When stannite CZGeSe (I-42m) is calculated with r2SCAN+rVV10, the formation energy is -0.42 eV atom⁻¹. When GdAu (Cmcm) is calculated with DFT (r2SCAN), the formation energy is -0.88 eV atom⁻¹. We ran DFT (r2SCAN) on BaSc₂Ge₃O₁₀ (P2₁/m) and found that its formation energy is -2.70 eV atom⁻¹. We ran DFT-PBEsol on VHfTaC3 (Imm2) and found that its formation energy is -0.68 eV atom⁻¹. When La₃CuGeSe₇ (P6₃) is calculated with r2SCAN+rVV10, the formation energy is -1.65 eV atom⁻¹. We ran hybrid DFT (HSE06) on BaY₄Ge₃Si₂O₁₇ (P2₁/m) and found that its formation energy is -2.93 eV atom⁻¹. We ran DFT (r2SCAN) on FrAgH2 (Fd-3m) and found that its formation energy is -0.08 eV atom⁻¹. We ran DFT (r2SCAN) on CdMnPoO₆ (P-31c) and found that its formation energy is -1.27 eV atom⁻¹. When NaMnF₃ (sodium trifluoromanganate) (R3c) is calculated with r2SCAN+U, the formation energy is -2.97 eV atom⁻¹. When NaHP₂O₆ (C2/c) is calculated with DFT (r2SCAN), the formation energy is -2.12 eV atom⁻¹. We ran DFT-PBEsol on LuGa₂Al₄P₇ (Imm2) and found that its formation energy is -0.54 eV atom⁻¹. We ran r2SCAN+rVV10 on AuIn3Te5 (R3) and found that its formation energy is -0.33 eV atom⁻¹.